Computed values

When lithium sulfide (110) [Fm-3m] on a gallium oxide (100) [C2/m] substrate is calculated with r²SCAN+rVV10, the work of separation (WoS) is 0.796 J m-2, the shortest nearest-neighbour distance across the interface is 2.00 angstrom and the interface dipole Δ is -0.595 eV. We ran r²SCAN+rVV10 on tantalum carbide (100) [Fm-3m] on a silicon nitride (10-10) [P31c] substrate (remark: this method failed a lab check: work of separation) and found that its work of separation (WoS) is 2.08 J m-2. When rubidium sulfide (110) [Fm-3m] on a lanthanum chromite (001) [Pnma] substrate is calculated with r²SCAN+rVV10, the work of separation (WoS) is 0.73 J m-2, the shortest nearest-neighbour distance across the interface is 2.70 angstrom and the interface dipole Δ is -1.95 eV. We ran r²SCAN+rVV10 on boron arsenide (110) [F-43m] on a zirconia(001) [P42/nmc] substrate and found that its work of separation (WoS) is 1.28 J m-2, its shortest nearest-neighbour distance across the interface is 1.44 angstrom and its interface dipole Δ is 1.04 eV. When argon(111) [Fm-3m] on a potassium lanthanum sulfide (0001) [R-3m] substrate, lattice match 2 is calculated with r²SCAN+rVV10, the work of separation (WoS) is 0.111 J m-2, the shortest nearest-neighbour distance across the interface is 3.25 angstrom and the interface dipole Δ is 0.180 eV. We ran r²SCAN+rVV10 on SrP(10-10) [P-62m] on a copper indium sulfide (101) [I-42d] substrate and found that its work of separation (WoS) is 1.32 J m-2, its shortest nearest-neighbour distance across the interface is 2.63 angstrom and its interface dipole Δ is -2.32 eV. We ran r²SCAN+rVV10 on vanadium phosphide (10-10) [P63/mmc] on a rubidium fluoride (100) [Fm-3m] substrate (remark: this method failed a lab check: work of separation) and found that its work of separation (WoS) is 0.21 J m-2. When P63/mmc Tl(10-10) on P-6m2 WC(11-20), fit 3 is calculated with r²SCAN+rVV10, the work of separation (WoS) is 1.95 J m-2, the shortest nearest-neighbour distance across the interface is 2.53 angstrom and the contact potential difference V_CPD is -1.12 eV. We ran r²SCAN+rVV10 on barium aluminate (0001) [P6322] on an aluminum nitride (10-10) [P63mc] substrate and found that its work of separation (WoS) is 2.81 J m-2, its shortest nearest-neighbour distance across the interface is 1.79 angstrom and its interface dipole Δ is -0.61 eV. We ran r²SCAN+rVV10 on YRh2(100) [Fd-3m] on a titanium aluminide (001) [P4/mmm] substrate, lattice match 2 and found that its work of separation (WoS) is 4.43 J m-2, its shortest nearest-neighbour distance across the interface is 2.38 angstrom and its contact potential difference V_CPD is -0.341 eV. When tungsten trioxide (001) [P4/nmm] on a NdSF(001) [P4/nmm] substrate is calculated with r²SCAN+rVV10, the work of separation (WoS) is 0.713 J m-2 and the shortest nearest-neighbour distance across the interface is 2.29 angstrom. When In(101) on Zr-ended ZrB2(0001) (aluminium diboride structure) is calculated with r²SCAN+rVV10, the interfacial cleavage energy is 2.92 J m-2, the Wad (capped at 2γ_metal) is 1.03 J m-2, the equilibrium contact angle is 0 ° and the interfacial spacing d is 2.51 angstrom. We ran r²SCAN+rVV10 on niobium(110) deposited on magnesium oxide (110) (rock salt structure) (remark: this method failed a lab check: a work of adhesion's change between two substrates) and found that its interfacial cleavage energy is 2.17 J m-2, its Wad (capped at 2γ_metal) is 2.17 J m-2 and its equilibrium contact angle is 97.2 °. When Fd-3m ZnGa2O4(111) on Pmc21 ScAlN2(100) [wurtzite (11-20)], fit 2 is calculated with r²SCAN+rVV10, the work of separation (WoS) is 2.98 J m-2, the shortest nearest-neighbour distance across the interface is 1.79 angstrom and the interface dipole Δ is -0.834 eV. We ran r²SCAN+rVV10 on Zr2InN(0001) [P63/mmc] on a magnesium sulfide (100) [Fm-3m] substrate (remark: this method failed a lab check: work of separation) and found that its work of separation (WoS) is 1.63 J m-2. We ran r²SCAN+rVV10 on hafnium(0001) [P63/mmc] on an yttrium oxyfluoride (0001) [R-3m] substrate (remark: this method failed a lab check: work of separation) and found that its work of separation (WoS) is 0.910 J m-2. When cobalt disilicide (111) [Fm-3m] on a tin diselenide (0001) [P-3m1] substrate is calculated with r²SCAN+rVV10 (remark: this method failed a lab check: work of separation), the work of separation (WoS) is 1.21 J m-2. We ran r²SCAN+rVV10 on Im-3m K(100) on I4/mmm Ba2ZrS4(001) (remark: this method failed a lab check: work of separation) and found that its work of separation (WoS) is 0.446 J m-2. We ran r²SCAN+rVV10 on sodium(100) [Im-3m] on a TiTc(110) [Pm-3m] substrate, lattice match 2 and found that its work of separation (WoS) is 1.26 J m-2, its shortest nearest-neighbour distance across the interface is 2.90 angstrom and its contact potential difference V_CPD is -1.97 eV. We ran r²SCAN+rVV10 on molybdenum trioxide (100) [Pnma] on a barium titanate (210) [P4mm] substrate, lattice match 2 and found that its work of separation (WoS) is 0.539 J m-2, its shortest nearest-neighbour distance across the interface is 2.71 angstrom and its interface dipole Δ is 2.10 eV. When tungsten(110) [Im-3m] on a La3TaO7(001) [Cmcm] substrate is calculated with r²SCAN+rVV10 (remark: this method failed a lab check: work of separation), the work of separation (WoS) is 1.83 J m-2. We ran r²SCAN+rVV10 on NdMg2(110) [Fd-3m] on a cobalt disilicide (110) [Fm-3m] substrate and found that its work of separation (WoS) is 2.74 J m-2, its shortest nearest-neighbour distance across the interface is 2.49 angstrom and its contact potential difference V_CPD is -1.38 eV. When Pm-3m MgAg(110) on P63/mcm Ti5Si3(10-10) is calculated with r²SCAN+rVV10, the work of separation (WoS) is 2.67 J m-2, the shortest nearest-neighbour distance across the interface is 2.53 angstrom and the contact potential difference V_CPD is 0.517 eV. We ran r²SCAN+rVV10 on copper(001) deposited on Hf-terminated strontium hafnate (101) (orthorhombic perovskite structure) (remark: this method failed a lab check: a work of adhesion's change between two substrates) and found that its interfacial cleavage energy is 1.37 J m-2, its Wad (capped at 2γ_metal) is 1.37 J m-2 and its equilibrium contact angle is 109 °.